- Pb1 Te1 [Pm$\bar{3}$m, #221]: r2SCAN+rVV10 bulk elastic modulus 46 GPa [expt.: bulk modulus 38.1 GPa (8-coordinate, high-pressure phase)]
- Ba4 C2 Cu1 Li1 O10 [I$\bar{4}$2m, #121]: r2SCAN + spin-orbit coupling (remark: The undoped crystal's own electrons and holes change the coefficient by 10 μV/K or more up to 10¹⁸ per cm³ at 900 K, and the second set's often at heavier doping and lower temperature too. Those values hang on the gap, and on giving electrons and holes the same relaxation time. r2SCAN usually makes a gap too narrow. HSE06 gives these bands a gap of 2.69 eV) 900 K thermoelectric power (TEP) without doping -47 μV K⁻¹
- perovskite NdScO$_{3}$, temp. 600 K: r2SCAN meta-GGA frequency at 50% cumulative lattice thermal conductivity for 100 nm grains 69 cm^-1, frequency at 90% cumulative lattice thermal conductivity for 100 nm grains 300 cm^-1
- Al2 Ge1 N4 Zn1 [I$\bar{4}$2m, #121], N vacancy defect: HSE06 hybrid DFT (1−/0) defect level above the top of the valence band 3.89 eV, (1−/0) defect level below the bottom of the conduction band 0.33 eV
- Mg2Rh3Ge2 [R3m]: r2SCAN meta-GGA Rh-4d N(E$_{F}$) per eV per Rh atom 0.68, Ge-4s N(E$_{F}$) per eV per Ge atom 0.063, Ge-4p N(E$_{F}$) per eV per Ge atom 0.55
- Sb1 Se2 [P$\bar{3}$m1, #164]: r2SCAN+rVV10 spin polarization P of the electric current (P < 0 for minority spin) 0.00 %, root-mean-square Fermi speed ⟨v_F²⟩^(1/2) 5.29 10⁵ m/s, minimum plasma frequency over all directions 2.95 eV, ρλ product 19.4 10⁻¹⁶ Ω m², minimum ρλ over the transport axes 16.8 10⁻¹⁶ Ω m², ρλ along the worst axis 27.9 10⁻¹⁶ Ω m²
- rhombohedral LaFeO3 [R-3c], -1% uniaxial strain along [0001]: r2SCAN-L magnetization M 0.80 μB per atom [expt.: unstrained LaFeO3 (orthorhombic perovskite, Pnma): saturation moment per atom 0.0088 μB (single crystal, in a saturating field, weak ferromagnetic moment of canted antiferromagnet, bulk)]
- Mn2 Ni1 S4 [Fd$\bar{3}$m, #227]: r2SCAN meta-GGA V$_{zz}$ at the Ni nucleus 0.00 ×10²¹ V/m², V$_{zz}$ at the Mn nucleus 0.13 ×10²¹ V/m², EFG asymmetry parameter η at the Mn site 0.00, Mn quadrupolar coupling magnitude 1.04 MHz, highest zero-field quadrupole resonance frequency of the Mn nuclei 0.312 MHz, V$_{zz}$ at the S nucleus 1.21 ×10²¹ V/m²
- N2 O1 Si2 [Cmc2$_{1}$, #36], complex formed by Si-site B and N-site C: HSE06 hybrid DFT (remark: B_Si–C_N(+2) has rearranged away from the named sites; the host may rearrange around B_Si–C_N(+2); B_Si–C_N can rearrange into a lower defect) defect magnetic moment μ in the q = +2 state 0 μ_B
- C1 Hf2 In1 Zr1 [P4/mmm, #123], constrained to the Hf$_{2}$TiInC lattice: DFT (PBEsol) lowest Γ-point phonon frequency excluding acoustic modes (imaginary reported as negative) 132.5 cm^-1
- pyrochlore Dy$_{2}$V$_{2}$O$_{7}$: r2SCAN+U (remark: 4f levels left out) energy above hull (E$_{hull}$) 46 meV atom⁻¹, crystallographic density D$_{x}$ 7.17 g/cm^3, total magnetic moment without the 4f contribution 2 μB per formula unit
- C17H15BrO4 [Pc]: r2SCAN+rVV10 ΔE$_{f}$ -0.21 eV/atom
- Mo4 Na2 O13 [P$\bar{1}$, #2]: r2SCAN meta-GGA calculated direct gap E$_{g}$^dir 2.85 eV
- Hf1 N4 Zr2 [Cmcm, #63]: HSE06 + spin-orbit coupling intrinsic carrier concentration at 600 K 6.9e+16 cm^-3, intrinsic carrier concentration at 900 K 1.3e+18 cm^-3
- As4 Si3 [P$\bar{4}$3m, #215], light: lamp, lifetime: 1, gap: G0W0, bands: semilocal: G0W0 from r2SCAN, with r2SCAN's spin-orbit correction calculated band-gap energy (E$_{g}$) in the PV cell 1.09 eV
- As1 Ca2 Ni4 Sb3 [P$\bar{4}$m2, #115]: HSE06 hybrid DFT calculated electronic band gap 0.00 eV
- Ba$_{2}$PbO$_{4}$(110) (I4/mmm)/AlP(110) (F$\bar{4}$3m) stack: r2SCAN+rVV10 interface separation energy 1.90 J m-2, minimum distance across the interface d$_{min}$ 1.65 angstrom, interface dipole Δ -1.57 eV
- Au1 Co1 Pd1 [P4/nmm, #129]: r2SCAN meta-GGA ΔE$_{f}$ -0.02 eV/atom
- Au2 C1 N1 V6 [P4/mmm, #123]: r2SCAN meta-GGA V$_{zz}$ at the C nucleus -0.14 ×10²¹ V/m², EFG asymmetry parameter η at the C site 0.15, V$_{zz}$ at the N nucleus -0.29 ×10²¹ V/m², EFG asymmetry parameter η at the N site 0.33, N quadrupolar coupling magnitude 0.141 MHz, highest zero-field quadrupole resonance frequency of the N nuclei 0.118 MHz
- Cr3 Ir3 Rh2 [Immm, #71]: r2SCAN meta-GGA magnitude of the Rh spin magnetic moment with spin-orbit coupling 0.31 μ_B, spin contribution to the total magnetic moment with SOC 2.10 μB per formula unit
- Ti2PdN [R3m]: r2SCAN meta-GGA CIELAB lightness L* 77, a* 6, CIELAB b* (+ yellow, − blue) 4, CIELAB chroma C* 7
- Cu2ZnSiSe4 [I-42m], at 300 K: r2SCAN meta-GGA 100 × F$_{cubic}$/F$_{harmonic}$ at classical thermal displacements 21, 100 × τ$_{4ph}$⁻¹/τ$_{total}$⁻¹ for heat-carrying modes 14, Wigner coherence term as a percentage of total κ$_{L}$ 2
- Ge2 Pt1 S2(10$\bar{1}$0) [R$\bar{3}$, #148]: r2SCAN+rVV10 surface formation energy 0.95 J m-2
- Ba2 Bi2 O2 S3 [C2/m, #12]: r2SCAN + spin-orbit coupling σ/τ (undoped, 900 K) 0.0011 ×10¹⁸ per Ω m s